Fe3InSn2 in P6/mmm; optPBE-vdW (remark: not the ground state); net magnetic moment: 5.58 μB/formula unit
cubic ferrosoferric oxide; optB86b-vdW; net magnetic moment: 4.00 μB/formula unit
PrFe2GaBi in I4mm; SCAN (remark: 4f moments left out; another spin order may be lower); net magnetic moment: 4.97 μB/formula unit
Be3CrN4 in Pmn21; r²SCAN; net magnetic moment: 0.00 μB/formula unit
SnFeMn in No. 194; GGA-PBEsol (remark: another spin order may be lower); net magnetic moment: 4.18 μB/formula unit
VAl$_3$O$_6$ in No. 148; r2SCAN+U; net magnetic moment: 0.00 μB/formula unit
MnMgLa$_2$O$_6$ in No. 12; r2SCAN+U; net magnetic moment: 0.00 μB/formula unit
Zn$_8$Mn in No. 139; r²SCAN; net magnetic moment: 0.00 μB/formula unit
In$_2$F$_3$ in No. 12; r2SCAN+rVV10; net magnetic moment: 0.00 μB/formula unit
NbLiCs$_2$S$_4$ in No. 2; HSEsol; net magnetic moment: 0.00 μB/formula unit
Al$_3$Cr in No. 139; PBEsol+SOC; net magnetic moment: 0.00 μB/formula unit
caesium manganese bromide (CsMnBr$_3$) in No. 194; vdW-DF3-opt2 (remark: in its own antiferromagnetic order); net magnetic moment: 0.00 μB/formula unit
Rb2MoRu3As4 in C222; r²SCAN; net magnetic moment: 1.67 μB/formula unit
CuC$_2$O$_4$·2H$_2$O in No. 12; r2SCAN+rVV10; net magnetic moment: 0.00 μB/formula unit
YGa6 in P4/nbm; r²SCAN; net magnetic moment: 0.00 μB/formula unit
ZnNiCoGe in No. 216; r²SCAN; net magnetic moment: 1.43 μB/formula unit
isoferroplatinum (Pt$_3$Fe); vdW-DF-cx (remark: in its own antiferromagnetic order); net magnetic moment: 0.00 μB/formula unit
ReAg$_2$I$_6$ in No. 139; r2SCAN+rVV10; net magnetic moment: 0.00 μB/formula unit
Zr2TaC3 in P-3m1; r²SCAN; net magnetic moment: 0.00 μB/formula unit
V$_4$Sb$_2$O$_9$ in No. 55; PBE+U (remark: another spin order may be lower); net magnetic moment: 8.00 μB/formula unit
RuNdSr$_2$O$_6$ in No. 225; GGA-PBEsol (remark: doubtful; another spin order may be lower); net magnetic moment: 0.59 μB/formula unit
LaRu2Si2 in I4/mmm; r²SCAN; net magnetic moment: 0.00 μB/formula unit
lead hydroxide iodide (Pb(OH)I) in No. 12; r²SCAN; net magnetic moment: 0.00 μB/formula unit
NaTlAs4O12 in C2/m; r2SCAN+rVV10; net magnetic moment: 0.00 μB/formula unit
dicalcium lead tetraoxide (Ca$_2$PbO$_4$) in No. 55; r2SCAN+rVV10; net magnetic moment: 0.00 μB/formula unit
Au4Al in Im-3m; r²SCAN; net magnetic moment: 0.00 μB/formula unit
Bi$_4$Ga$_4$CdS in No. 160; r2SCAN+rVV10; net magnetic moment: 0.00 μB/formula unit
Ta$_2$HfTe$_6$ in No. 12; r2SCAN+rVV10 (remark: the magnetic order is undecided); net magnetic moment: 0.64 μB/formula unit
Tl2Fe(SeO3)2 in C2/m; r2SCAN+U+rVV10; net magnetic moment: 0.00 μB/formula unit
CuBa$_2$O$_2$Br in No. 166; r²SCAN; net magnetic moment: 0.00 μB/formula unit
GaFe$_4$Co$_8$Si$_3$ in No. 221; r2SCAN-L; net magnetic moment: 22.66 μB/formula unit
Ta4VSi3 in I4/mcm; r²SCAN; net magnetic moment: 0.00 μB/formula unit